EuNb2O6 in #62
functional: DFT (r2SCAN)
shortest Nb–O bond length: 1.90 Å
shortest Eu–O bond length: 2.49 Å

CaAuIn in #62
functional: DFT (r2SCAN)
shortest Au–In bond length: 2.79 Å
shortest Ca–Au bond length: 3.14 Å

BiSn4S7 in Cm
functional: r2SCAN+rVV10
shortest Sn–S bond length: 2.53 Å
shortest Bi–S bond length: 2.65 Å

CaCu2Al3 in #63
functional: DFT (r2SCAN)
shortest Cu–Al bond length: 2.45 Å
shortest Ca–Al bond length: 3.24 Å

Rb3CrBr6 in #167
functional: r2SCAN+U+rVV10
shortest Cr–Br bond length: 2.54 Å
shortest Rb–Br bond length: 3.39 Å

CuAg8Ga2 in C2/m
functional: DFT (r2SCAN)
shortest Ag–Ga bond length: 2.74 Å
shortest Cu–Ag bond length: 2.76 Å

MgPdAgSn in #216
functional: DFT (r2SCAN)
shortest Mg–Ag bond length: 2.85 Å
shortest Mg–Pd bond length: 2.85 Å
shortest Pd–Sn bond length: 2.85 Å

LiCrV(P2O7)2 in P1
functional: r2SCAN+U
shortest P–O bond length: 1.49 Å
shortest V–O bond length: 1.85 Å
shortest Li–O bond length: 1.93 Å
shortest Cr–O bond length: 1.95 Å

NiPt in #141
functional: DFT (r2SCAN)
shortest Ni–Pt bond length: 2.62 Å

KNa4F5 in #12
functional: DFT (r2SCAN)
shortest Na–F bond length: 2.25 Å
shortest K–F bond length: 2.51 Å

CsEuSiS4 in P212121
functional: r2SCAN+rVV10
shortest Si–S bond length: 2.10 Å
shortest Eu–S bond length: 2.83 Å
shortest Cs–S bond length: 3.45 Å

TbB3O6 (terbium metaborate) in #60
functional: DFT (r2SCAN)
shortest B–O bond length: 1.33 Å
shortest Tb–O bond length: 2.35 Å

Li2Fe3SnO8 in #9
functional: r2SCAN+U
shortest Li–O bond length: 1.81 Å
shortest Fe–O bond length: 1.86 Å
shortest Sn–O bond length: 2.03 Å

LiTlCeBr6 in #163
functional: r2SCAN+rVV10
shortest Li–Br bond length: 2.74 Å
shortest Ce–Br bond length: 2.79 Å
shortest Tl–Br bond length: 3.22 Å

CsBaCrCl6 in #149
functional: r2SCAN+U+rVV10
shortest Cr–Cl bond length: 2.37 Å
shortest Ba–Cl bond length: 3.04 Å
shortest Cs–Cl bond length: 3.42 Å

Bi4Se5S in #12
functional: r2SCAN+rVV10
shortest Bi–Se bond length: 2.67 Å
shortest Bi–S bond length: 2.94 Å

perovskite LaPdO3
functional: DFT (r2SCAN)
shortest Pd–O bond length: 2.04 Å
shortest La–O bond length: 2.41 Å

Ca3Pd2Sn4 in #12
functional: DFT (r2SCAN)
shortest Pd–Sn bond length: 2.63 Å
shortest Ca–Pd bond length: 3.23 Å
shortest Ca–Sn bond length: 3.30 Å

Ti2Sn(PO4)3 in #167
functional: r2SCAN+U
shortest P–O bond length: 1.53 Å
shortest Ti–O bond length: 1.93 Å
shortest Sn–O bond length: 2.52 Å

K2CuBr2Cl2 in Cmmm
functional: r2SCAN+rVV10
shortest Cu–Cl bond length: 2.26 Å
shortest Cu–Br bond length: 2.44 Å
shortest K–Cl bond length: 3.19 Å

MgPd14As in #38
functional: DFT (r2SCAN)
shortest Pd–As bond length: 2.56 Å
shortest Mg–Pd bond length: 2.64 Å
nearest-neighbour Pd–Pd distance: 2.70 Å

Sc3Ti2TaN6 in #12
functional: DFT (r2SCAN)
shortest Ti–N bond length: 2.15 Å
shortest Ta–N bond length: 2.16 Å
shortest Sc–N bond length: 2.21 Å

C12H9CoO4 in C2/c
functional: r2SCAN+rVV10
shortest H–C bond length: 1.08 Å
shortest H–O bond length: 1.21 Å
shortest C–O bond length: 1.23 Å
nearest-neighbour C–C distance: 1.42 Å
shortest Co–C bond length: 2.01 Å

Co3Fe(PO4)4 in #6
functional: r2SCAN+U
shortest P–O bond length: 1.51 Å
shortest Co–O bond length: 1.84 Å
shortest Fe–O bond length: 1.91 Å